formula  space group  system  method  result
TiPt2Al4  R-3m  +0.75% biaxial strain in the (11-20) plane  PBEsol+DMFT  linear specific heat coefficient γ 21.973 mJ/(mol K²)
LaNiGeN  #129  (100) facet, 3.8 Å slab  PBEsol+DMFT  linear specific heat coefficient γ 2.532 mJ/(mol K²)
Ba₂Ga₅Ge₃  #72  -  r²SCAN  distance to the convex hull 66 meV/atom; E_coh per atom 3.42 eV atom⁻¹; density of states at the Fermi level 0.28 per eV per atom; unrenormalised electronic heat capacity coefficient 6.6 mJ/(mol K²); density ρ 6.11 g/cc
Y2Sc2Ge2N  I4/mmm  -  r²SCAN  distance to the convex hull 0.0 meV/atom; E_coh per atom 5.46 eV atom⁻¹; density of states at the Fermi level 0.62 per eV per atom; unrenormalised electronic heat capacity coefficient 10.15 mJ/(mol K²); density ρ 5.07 g/cc
α-dicobalt silicide (Co2Si)  -  (110) facet, 5.8 Å slab  PBEsol+DMFT  linear specific heat coefficient γ 31.08 mJ/(mol K²)
MoNi₃  #59  -  r²SCAN  CV at 50 K 14.4 J/(mol K); CV at 100 K 52.0 J/(mol K); CV at 200 K 83.2 J/(mol K); CV at 298 K 91.6 J/(mol K); CV at 600 K 97.6 J/(mol K); CV at 1000 K 99.2 J/(mol K)
HfRuCoAl  #216  -  r²SCAN  minimum optical phonon frequency ω_min at the Γ point (imaginary modes negative) 202.4 cm-1; orientation-averaged linear thermal expansion coefficient αL(300 K) 6.805 ppm/K; Grüneisen constant γ at 300 K 1.577; Cp(300 K) 91.92 J/(mol K); standard entropy at 298.15 K 107.92 J/(mol K)
ilmenite-type ZnGeO3  R-3  -  r²SCAN  CV at 50 K 11.0 J/(mol K); CV at 100 K 33.5 J/(mol K); CV at 200 K 70.0 J/(mol K); CV at 298 K 91.5 J/(mol K); CV at 600 K 114.5 J/(mol K); CV at 1000 K 121.0 J/(mol K)